## tetragonal Au4CoRu4 (I4/mmm), biaxially strained by -1.2% in the (100) plane
PBEsol+DMFT results
electronic specific-heat coefficient γ: 74.673 mJ/(mol K²)

## ThCr2Si2-type Co2LaP2, at a pressure of 2 GPa
PBEsol+DMFT results
electronic specific-heat coefficient γ: 25.245 mJ/(mol K²)
experiment: Co2LaP2 (I4/mmm) at ambient pressure: Sommerfeld coefficient 19 mJ/(mol K²) (single crystal, C/T vs T^2 plot)

## orthorhombic Sc7Si2Te2 (Imm2)
DFT (r2SCAN) results
E_hull: 35 meV atom⁻¹
cohesive energy per atom: 4.69 eV atom⁻¹
total DOS at the Fermi energy: 0.59 per eV per atom
γ_band: 15.4 mJ/(mol K²)
ρ: 4.26 g cm⁻³
ΔHf (incl. SOC): -0.863 eV atom⁻¹

## tetragonal Cu3BS4 (I-42m)
r²SCAN, harmonic, at constant volume results
constant-volume heat capacity at 298 K (r2SCAN, harmonic approximation): 168.8 J/(mol K)

## PtAl alloyed with In at 1 of 12 Al positions
DFT (r2SCAN) results
volume change on formation from the elements: -7.58 %
formation enthalpy: -1.05 eV/atom
formation energy relative to competing phases: 0.022 eV/atom

## monoclinic CuLaSe2 (P21/c)
DFT (r2SCAN) results
vibrational contribution to the entropy at 50 K: 22.4 J/(mol K)
vibrational contribution to the entropy at 100 K: 64.4 J/(mol K)
vibrational contribution to the entropy at 200 K: 124.4 J/(mol K)
vibrational contribution to the entropy at 298 K: 162.4 J/(mol K)
vibrational contribution to the entropy at 600 K: 230.8 J/(mol K)
vibrational contribution to the entropy at 1000 K: 281.6 J/(mol K)

## hexagonal Co3Ni2S8 (P63mc)
DFT (r2SCAN) results
E_hull: 98 meV atom⁻¹
cohesive energy per atom: 4.02 eV atom⁻¹
total DOS at the Fermi energy: 0.48 per eV per atom
γ_band: 14.7 mJ/(mol K²)
ρ: 4.71 g cm⁻³

## Nb3Pd (Pm-3n)
r²SCAN, quasi-harmonic to first order, at constant pressure, with the electrons' part, if any results
heat capacity at constant pressure at room temperature (r2SCAN): 99.2 J/(mol K)

## Pd3RhNi (Cm)
PBEsol+DMFT results
electronic specific-heat coefficient γ: 39.375 mJ/(mol K²)

## monoclinic FeSr2F7 (P21/c)
r²SCAN+U results
heat capacity at constant volume (50 K): 40 J/(mol K)
heat capacity at constant volume (100 K): 108 J/(mol K)
heat capacity at constant volume (200 K): 187 J/(mol K)
heat capacity at constant volume (298 K): 217 J/(mol K)
heat capacity at constant volume (600 K): 241 J/(mol K)
heat capacity at constant volume (1000 K): 246 J/(mol K)

## hexagonal AlPd3Zr2 (P63/mmc)
DFT (r2SCAN) results
E_hull: 79 meV atom⁻¹
cohesive energy per atom: 5.27 eV atom⁻¹
total DOS at the Fermi energy: 0.62 per eV per atom
γ_band: 8.82 mJ/(mol K²)
ρ: 8.57 g cm⁻³

## rhombohedral Al6PtLa2Si4 (R-3m)
DFT (r2SCAN) results
E_hull: 5 meV atom⁻¹
cohesive energy per atom: 4.74 eV atom⁻¹
total DOS at the Fermi energy: 0.24 per eV per atom
γ_band: 7.5 mJ/(mol K²)
ρ: 4.60 g cm⁻³
ΔHf (incl. SOC): -0.608 eV atom⁻¹